## Ag₂MgGeO₄ (space group I4̄), vacancy on the oxygen sublattice (V_O), in equilibrium with the phases into which the crystal would decompose
r2SCAN with HSE06 band edges results
remark: further charges may be stable
defect formation energy with E_F halfway between the VBM and CBM: 2.70 eV

## RhGeTe₃ (space group R3̄), substitutional fluorine impurity at the tellurium site (F_Te), in the growth that favours it most
r2SCAN+rVV10 with HSE06 band edges results
remark: further charges may be stable
defect formation energy with E_F halfway between the VBM and CBM: 2.05 eV

## γ-C2S (space group Pnma), native calcium interstitial (Caᵢ), in the growth that favours it most
r2SCAN with HSE06 band edges results
defect formation energy with E_F halfway between the VBM and CBM: 0.49 eV

## MgZrN₂ (space group I4₁/amd), substitutional aluminum impurity at the zirconium site (Al_Zr), in the growth that favours it most
r2SCAN with HSE06 band edges results
defect formation energy with E_F halfway between the VBM and CBM: 1.99 eV

## polar orthorhombic zirconium dioxide, hydrogen in an interstitial position (Hᵢ), in the growth that favours it most
r2SCAN with HSE06 band edges results
defect formation energy with E_F halfway between the VBM and CBM: 0.87 eV

## C₂H₉BKN (space group P2₁/c), substitutional silicon impurity at the nitrogen site (Si_N), in equilibrium with the phases into which the crystal would decompose
r2SCAN+rVV10 with HSE06 band edges results
defect formation energy with E_F halfway between the VBM and CBM: 1.17 eV

## Sc2TeS2 (space group Immm), N on S's site, in the growth that favours it most
r2SCAN+rVV10 with HSE06 band edges results
remark: further charges may be stable
defect formation energy with E_F halfway between the VBM and CBM: 0.86 eV

## anti-Ruddlesden–Popper Ca₄Bi₂O, substitutional lithium impurity at the calcium site (Li_Ca), site 4c at 0 0.5 0, in the growth that favours it most
r2SCAN+rVV10 with HSE06 band edges results
defect formation energy with E_F halfway between the VBM and CBM: 0.01 eV

## LaAgOTe (space group P4/nmm), Te on O's site, in the growth that favours it most
r2SCAN with HSE06 band edges results
remark: further charges may be stable
defect formation energy with E_F halfway between the VBM and CBM: 4.01 eV

## Sr₂ZrO₄ (space group Pbam), zirconium antisite on the strontium site (Zr_Sr), in the growth that favours it most
r2SCAN with HSE06 band edges results
remark: further charges may be stable
defect formation energy with E_F halfway between the VBM and CBM: -1.92 eV

## IrV₃O₉ (space group C2/c), hydrogen in an interstitial position (Hᵢ), in the growth that favours it most
r2SCAN with HSE06 band edges results
defect formation energy with E_F halfway between the VBM and CBM: 0.59 eV

## CaTiTeO₆ (space group P312), substitutional chromium impurity at the titanium site (Cr_Ti), in the growth that favours it most
r2SCAN with HSE06 band edges results
defect formation energy with E_F halfway between the VBM and CBM: 0.08 eV

## BaAgTeF (space group P4/nmm), substitutional nitrogen impurity at the tellurium site (N_Te), in the growth that favours it most
r2SCAN+rVV10 with HSE06 band edges results
remark: further charges may be stable
defect formation energy with E_F halfway between the VBM and CBM: 4.25 eV

## yttrium orthovanadate (space group Cmcm), substitutional cobalt impurity at the yttrium site (Co_Y), in the growth that favours it most
r2SCAN with HSE06 band edges results
defect formation energy with E_F halfway between the VBM and CBM: 1.15 eV

## BiSb₃Te₆ (space group R3̄m), tellurium antisite on the antimony site (Te_Sb), in the growth that favours it most
r2SCAN+rVV10 with HSE06 band edges results
remark: further charges may be stable
defect formation energy with E_F halfway between the VBM and CBM: 0.66 eV

## MgZnSe₂ (space group Pmc2₁), substitutional vanadium impurity at the magnesium site, in the growth that favours it most
r2SCAN+rVV10 with HSE06 band edges results
defect formation energy with E_F halfway between the VBM and CBM: 1.00 eV

## AgCuHgGeS₄ (space group I4̄), vacancy on the copper sublattice (V_Cu), in the growth that favours it most
r2SCAN with HSE06 band edges results
defect formation energy with E_F halfway between the VBM and CBM: 0.44 eV

## InGaAs₂ (space group I4̄2d), vacancy on the indium sublattice (V_In), in the growth that favours it most
r2SCAN+rVV10 with HSE06 band edges results
defect formation energy with E_F halfway between the VBM and CBM: 2.76 eV

## indium gallium zinc oxide (space group R3m), lithium in an interstitial position (Liᵢ), in the growth that favours it most
r2SCAN with HSE06 band edges results
defect formation energy with E_F halfway between the VBM and CBM: -0.19 eV

## ZnMoTeO₆ (space group P2₁2₁2), substitutional antimony impurity at the tellurium site (Sb_Te), in the growth that favours it most
r2SCAN+rVV10 with HSE06 band edges results
defect formation energy with E_F halfway between the VBM and CBM: 1.35 eV

## luzonite Ga3AlAs4 (space group P-43m), Ga on Al's site, in the growth that favours it most
r2SCAN with HSE06 band edges results
defect formation energy with E_F halfway between the VBM and CBM: -0.03 eV

## GaAlP₂ (space group P4̄m2), substitutional silicon impurity at the gallium site (Si_Ga), in the growth that favours it most
r2SCAN with HSE06 band edges results
defect formation energy with E_F halfway between the VBM and CBM: 0.06 eV

## CaZnSi₂O₆ clinopyroxene, silicon antisite on the zinc site (Si_Zn), in the growth that favours it most
r2SCAN with HSE06 band edges results
remark: further charges may be stable
defect formation energy with E_F halfway between the VBM and CBM: 1.37 eV

## chalcopyrite Ga₂SbAs, arsenic antisite on the antimony site (As_Sb), in the growth that favours it most
r2SCAN+rVV10 with HSE06 band edges results
defect formation energy with E_F halfway between the VBM and CBM: 0.03 eV

## BaPr₂Sc₂O₇ (space group P4₂/mnm), vacancy on the praseodymium sublattice (V_Pr), in the growth that favours it most
r2SCAN with HSE06 band edges results
remark: further charges may be stable
defect formation energy with E_F halfway between the VBM and CBM: 0.69 eV

## Ca₂Pt₃O₈ (space group R3̄m), substitutional lithium impurity at the calcium site (Li_Ca), in equilibrium with the phases into which the crystal would decompose
r2SCAN with HSE06 band edges results
remark: further charges may be stable
defect formation energy with E_F halfway between the VBM and CBM: 0.75 eV

## γ-gallium(II) selenide, hydrogen in an interstitial position (Hᵢ), in the growth that favours it most
r2SCAN+rVV10 with HSE06 band edges results
defect formation energy with E_F halfway between the VBM and CBM: 1.62 eV

## Sr₂TiO(PO₄)₂ (space group Cc), hydrogen in an interstitial position (Hᵢ), in the growth that favours it most
r2SCAN with HSE06 band edges results
remark: further charges may be stable
defect formation energy with E_F halfway between the VBM and CBM: -0.50 eV

## marcasite-type ruthenium diphosphide, substitutional selenium impurity at the phosphorus site (Se_P), in the growth that favours it most
r2SCAN with HSE06 band edges results
remark: further charges may be stable
defect formation energy with E_F halfway between the VBM and CBM: 0.35 eV

## AcBi3S6 (space group P21/m), S on Bi's site, site 2e at 0.34 0.25 0.9, in the growth that favours it most
r2SCAN+rVV10 with HSE06 band edges results
remark: further charges may be stable
defect formation energy with E_F halfway between the VBM and CBM: 2.07 eV

## CaP2O6 (space group Cc), S on O's site, site 4a at 0.32 0.4 0.37, in the growth that favours it most
r2SCAN with HSE06 band edges results
remark: further charges may be stable
defect formation energy with E_F halfway between the VBM and CBM: 1.10 eV

## SrHfSi₃O₉ (space group P6̄c2), substitutional phosphorus impurity at the silicon site (P_Si), in the growth that favours it most
r2SCAN with HSE06 band edges results
defect formation energy with E_F halfway between the VBM and CBM: 0.38 eV